{"compound": "Al2Ni3As", "space_group": "No. 166", "method": "DFT (r2SCAN)", "ρ [g/cm3]": 6.730, "average nearest-neighbor distance ⟨d_NN⟩ [Å]": 2.410, "unit-cell edge length a [Å]": 4.921, "unit-cell edge length c [Å]": 10.76, "mean distance between the aluminum site and the 16 closest atoms [Å]": 2.816}
{"compound": "Sr3Ta3Ni4", "space_group": "No. 63", "method": "DFT (r2SCAN)", "ρ [g/cm3]": 6.38, "energy above the convex hull of competing phases [meV per atom]": 47, "cohesive energy [eV atom⁻¹]": 4.95, "D(E_F) [per eV per atom]": 0.49}
{"compound": "Dy2CdTe4", "space_group": "No. 227", "method": "r2SCAN+rVV10", "ρ [g/cm3]": 6.44, "energy above the convex hull of competing phases [meV per atom]": 22}
{"compound": "kotulskite (PdTe)", "space_group": "P63/mmc", "method": "r2SCAN+rVV10", "ρ [g/cm3]": 9.07, "energy above the convex hull of competing phases [meV per atom]": 14, "cohesive energy [eV atom⁻¹]": 3.84, "D(E_F) [per eV per atom]": 0.52, "lab value": "density = 9.18 g/cm³ (kotulskite, nickeline type), cohesive energy = 626 kJ/mol, or 3.24 eV per atom (heats of formation)"}
{"compound": "V2CrGa", "space_group": "No. 216", "method": "DFT (r2SCAN)", "ρ [g/cm3]": 6.65, "energy above the convex hull of competing phases [meV per atom]": 77, "cohesive energy [eV atom⁻¹]": 4.05, "D(E_F) [per eV per atom]": 0.60}
{"compound": "Ta2PtSn3", "space_group": "No. 51", "method": "DFT (PBEsol)", "ρ [g/cm3]": 12.63, "D(E_F) [per eV per atom]": 0.46}
{"compound": "V2ZrS4Te2", "space_group": "No. 164", "method": "r2SCAN+rVV10", "ρ [g/cm3]": 4.718, "average nearest-neighbor distance ⟨d_NN⟩ [Å]": 2.511, "unit-cell edge length a [Å]": 3.565, "unit-cell edge length c [Å]": 18.44, "mean distance between the vanadium site and the 3 closest atoms [Å]": 2.352}
{"compound": "BiInSn6Te8", "space_group": "Immm", "method": "DFT (r2SCAN)", "ρ [g/cm3]": 6.59, "cohesive energy [eV atom⁻¹]": 2.91, "D(E_F) [per eV per atom]": 0.09}
{"compound": "FeIrBr6", "space_group": "No. 163", "method": "r2SCAN+U+rVV10", "ρ [g/cm3]": 5.68, "energy above the convex hull of competing phases [meV per atom]": -3}
{"compound": "monoclinic CuO", "space_group": "No. 15", "method": "r2SCAN+U", "ρ [g/cm3]": 6.15, "energy above the convex hull of competing phases [meV per atom]": -148, "lab value": "density = 6.5 g/cm³ (tenorite)"}
{"compound": "InVO2(SeO3)2", "space_group": "No. 6", "method": "DFT (r2SCAN)", "ρ [g/cm3]": 4.45, "lab value": "density = 4.498 g/cm³ (calculated from cell, X-ray diffraction)"}
{"compound": "AcWO4Cl", "space_group": "No. 12", "method": "DFT (r2SCAN)", "ρ [g/cm3]": 5.71, "energy above the convex hull of competing phases [meV per atom]": 44, "cohesive energy [eV atom⁻¹]": 6.34}
{"compound": "InNbS4", "space_group": "P2/c", "system": "no spin", "method": "r2SCAN+rVV10", "ρ [g/cm3]": 4.24, "cohesive energy [eV atom⁻¹]": 4.45}
{"compound": "K3BiO3", "space_group": "No. 198", "method": "DFT (r2SCAN)", "ρ [g/cm3]": 4.23, "energy above the convex hull of competing phases [meV per atom]": 10, "cohesive energy [eV atom⁻¹]": 3.42}
{"compound": "CuPt3CrS5", "space_group": "No. 1", "method": "r2SCAN+rVV10", "ρ [g/cm3]": 8.15, "energy above the convex hull of competing phases [meV per atom]": 26, "cohesive energy [eV atom⁻¹]": 4.77, "D(E_F) [per eV per atom]": 0.09}
{"compound": "BaCaAu2AsP", "space_group": "No. 12", "method": "DFT (r2SCAN)", "ρ [g/cm3]": 7.822, "average nearest-neighbor distance ⟨d_NN⟩ [Å]": 2.761, "unit-cell edge length a [Å]": 18.65, "b-axis length [Å]": 4.413, "unit-cell edge length c [Å]": 7.662, "conventional unit cell angle β [degrees]": 114.2}